Computed values

We ran DFT (r2SCAN) on Sr3Zn3Ga8 (C2/m) and found that its interband ε2 (3 eV) is 14 and its interband ε2 (5 eV) is 4.7.
When Rb3HBrCl (P21/m) is calculated with r²SCAN+rVV10, the electrons per atom (filled shells, Cl 3p) is 5.8 and the band centre from the valence band top (filled shells, Cl 3p) is -2.70 eV.
We ran DFT (r2SCAN) on YNi$_{5}$Ge$_{3}$ (Pnma, orthorhombic) and found that its field gradient Vzz (Y) is 2.33 ×10²¹ V/m² and its field gradient's asymmetry (Y) is 0.47.
When SrIrGe2 (Cmcm) is calculated with DFT (r2SCAN), the permittivity at 633 nm (ε1) is -2.6 and the permittivity at 633 nm (ε2) is 14.
When CoSi (cobalt monosilicide) (Pnma, orthorhombic) is calculated with DFT (r2SCAN) (remark: With all its spins parallel, the crystal lies 31 meV per spin above this order in r2SCAN, which is far less than in the model. So its spins don't follow the model, and none of these values can be relied on), the Neel temperature is 349 K, the mean field temperature is 531 K, the Curie Weiss temperature is -158 K, the magnon bandwidth is 788 meV and the fastest magnon speed is 190 km/s.
We ran r²SCAN+rVV10 on K2LiCaI5 (Cmc21) and found that its energy above hull is 1 meV/atom, its cohesive energy is 3.12 eV/atom, its density is 3.71 g/cm³ and its formation energy with spin-orbit coupling is -1.661 eV/atom.
We ran DFT-LDA on RbKNaAs (P63mc) and found that its lowest optical phonon at the zone centre (negative if imaginary) is 47.13 cm⁻¹.
When valence-band holes in Ag$_{2}$MgGaF$_{7}$ weberite is calculated with r²SCAN with spin–orbit coupling (remark: The holes are so heavy that they may hop rather than move in bands, which the calculation assumes), the highest power factor over relaxation time (300 K) is 3.0 ×10¹⁰ W/(m K² s), the highest power factor over relaxation time (600 K) is 2.8 ×10¹⁰ W/(m K² s) and the highest power factor over relaxation time (900 K) is 2.6 ×10¹⁰ W/(m K² s).